DFT results

formula	symmetry	system	theory	remark	result
Y3PtIn5	P-62m	-	r2SCAN meta-GGA	-	C_abs/V of a small sphere in water (400–700 nm) 12 μm²/μm³; C_abs/V of a small sphere in water (700–1350 nm) 4.3 μm²/μm³
La8Ir3PtTe4	R-3m	-	r²SCAN+rVV10	metallic, and in good metals electrons carry most of the heat	B/G 2.40; longitudinal speed of sound 3.58 km/s; transverse sound velocity 1.86 km/s; Debye sound velocity vD 2.08 km/s; Debye characteristic temperature 199 K; κph,min 0.42 W/(m K)
Mg2ZrTaN4	P2/m	-	r2SCAN meta-GGA	metallic, and in good metals electrons carry most of the heat	B/G 1.41; longitudinal speed of sound 7.56 km/s; transverse sound velocity 4.57 km/s; Debye sound velocity vD 5.05 km/s; Debye characteristic temperature 679 K; κph,min 1.9 W/(m K)
CsCeSiSe4	P2_12_12_1	-	r²SCAN+rVV10	-	E(VB) − E(VB−1) in the spin channel of the valence-band maximum 0.00 eV; separation of the valence-band edges of the two spin channels 1.08 eV
KHI2	P6_3/mmc	-	DFT (PBEsol)	-	εs 7.7
Sr3Ag2Bi4	C2/m	-	r²SCAN+rVV10	-	C_abs/V of a small sphere in water (400–700 nm) 15 μm²/μm³; C_abs/V of a small sphere in water (700–1350 nm) 6.5 μm²/μm³
PoSe2	P-3m1	temperature: 600, bands: hse06, carriers: holes, doping: 19	AMSET without the carriers' screening of phonons (r²SCAN's bands fitted to HSE06's, with spin-orbit coupling)	-	Fröhlich scattering fraction for holes in the impurity-free crystal at 600 K 81 %; intrinsic hole–polar-phonon scattering rate at 600 K 123.7 per ps
Y3PdSn2	Pnma	-	r2SCAN meta-GGA	-	calculated SOC-corrected band gap 0.00 eV
MnBiAsO5	P-1	-	DFT (PBEsol)	-	calculated Eg 1.11 eV
In7GaSe5S3	Pm	2D sheet, 1 layer	rVV10	-	energy of cleavage 0.32 J/m²
Cs2K2Mg4Sb3As	I4mm	-	HSE06 hybrid DFT	-	calculated Eg 1.59 eV
tvalchrelidzeite (Hg3SbAsS3)	-	-	r²SCAN+rVV10	-	density-of-states mass md* for holes 1.3 m₀; hole effective density of states (Nv) at 300 K 3.6e+19 cm^-3; energy offset between the first and second valence bands 0.00 eV